Simulation summary

Compound & Symmetry & Method & Result \\
\hline
In$_2$TlNaI$_4$ & No. 10 & r2SCAN+rVV10 & volume of the conventional unit cell (Z = 1) 315.4 Å³ \\
TaLa$_2$SbO$_8$ & No. 8 & SevenNet-0 (machine-learned potential) & unit cell volume (Z = 2) 337.1 Å³ \\
Nb2O5 & Pmmn & r2SCAN+D3(BJ) & conventional cell volume 195.1 Å³; number of atoms in the cell 14 \\
TaLaBa$_2$O$_6$ & No. 12 & HSE06 hybrid DFT & unit cell volume (20 atoms) 321.8 Å³ \\
Sn$_4$CdSe$_5$ & No. 139 & r2SCAN+SOC & conventional cell volume 534.4 Å³; number of atoms in the cell 20 \\
rhenium triboride & No. 187 & DFT (PBEsol) & unit cell volume (Z = 1) 33.28 Å³ \\
MnRuO$_7$S & No. 2 & HSE06+D3 & unit cell volume (40 atoms) 465.2 Å³ \\
BaCO3 & R-3c & PBEsol+D3 & volume of the conventional unit cell (hexagonal axes) 492.0 Å³; number of atoms in the cell 30; volume per atom 16.40 Å³ \\
ZrO2 & Pca21 & MACE-MPA-0 (machine-learned potential) & volume of the unit cell 141.8 Å³; number of atoms in the cell 12 \\
Y3RuI3 & P21/m & r2SCAN meta-GGA & unit cell volume 457.0 Å³; number of atoms in the cell 14 \\
Heusler Ru2MnGa & Fm-3m & r2SCAN+rVV10 & unit cell volume (Z = 4) 209.6 Å³ \\
Pa2O5 & R-3m & r2SCAN meta-GGA & conventional cell volume (hexagonal axes) 285.4 Å³; number of formula units Z 3 \\
cubic perovskite CsCaF3 & Pm-3m & DFT (PBE) & volume of the conventional unit cell (Z = 1) 96.31 Å³ \\
Ba2BeP2 & Pnma & r2SCAN+rVV10 & unit cell volume (20 atoms) 539.2 Å³ \\
CoNi2PdSi8 & Pmm2 & SevenNet-0 (machine-learned potential) & unit cell volume 167.1 Å³; number of formula units Z 1; volume per atom 13.92 Å³ \\
Ca3Fe2AlSi3 & P63/mmc & DFT (PBE) & cell volume V 373.9 Å³; number of atoms in the cell 18 \\
Cs2SCl4Br2 & I4/mmm & r2SCAN meta-GGA & conventional cell volume (18 atoms) 574.2 Å³ \\
rock-salt zirconium carbide & - & DFT-LDA & volume of the conventional unit cell (Z = 4) 100.0 Å³ \\
AlAgGeSe$_3$S & No. 1 & HSE06 hybrid DFT & volume of the conventional unit cell 173.7 Å³; number of atoms in the cell 7 \\
ordered Ta$_{0.5}$Nb$_{0.5}$N & No. 187 & PET-OMAD-S (machine-learned potential) & cell volume (8 atoms) 85.22 Å³; volume per atom 10.65 Å³ \\
Hg$_4$SnSeTe$_4$ & No. 160 & DFT-LDA & cell volume (hexagonal axes) 791.9 Å³; number of atoms in the cell 30; volume per atom 26.39 Å³ \\
GaCuTeS & No. 9 & r2SCAN+rVV10 & unit-cell volume 357.3 Å³; number of atoms in the cell 16 \\
Zn$_3$MgS$_2$Se$_2$ & No. 166 & HSE06 hybrid DFT & unit cell volume (hexagonal axes) 430.8 Å³; number of formula units Z 3 \\
In$_2$Al$_2$BP$_5$ & No. 8 & GFN1-xTB (tight binding) & cell volume (20 atoms) 421.4 Å³; volume per atom 21.07 Å³ \\
Mo$_5$Nb$_7$ & No. 123 & r2SCAN meta-GGA & unit-cell volume (Z = 1) 202.7 Å³ \\
NbZrSrBaO$_6$ & No. 216 & DFT (PBEsol) & volume of the conventional unit cell (40 atoms) 550.3 Å³ \\
Zn$_4$FeLu & No. 216 & rMS-RPBEl & unit cell volume 365.4 Å³; number of formula units Z 4 \\
AuSeBr & No. 14 & r2SCAN+D4 & unit cell volume 341.9 Å³; number of atoms in the cell 12; volume per atom 28.49 Å³ \\
monoclinic tungsten dioxide & No. 14 & HSE06 hybrid DFT & unit cell volume 132.0 Å³; number of formula units Z 4; volume per atom 11.00 Å³ \\
Ru7IrO16 & Immm & r2SCAN meta-GGA & volume of the conventional unit cell 503.5 Å³; number of atoms in the cell 48; volume per atom 10.49 Å³ \\
BaCaAs2 & P-6m2 & r2SCAN meta-GGA & cell volume V (4 atoms) 126.2 Å³ \\
Zr3InN & Pm-3m & r2SCAN meta-GGA & unit-cell volume 91.67 Å³; number of atoms in the cell 5; volume per atom 18.33 Å³ \\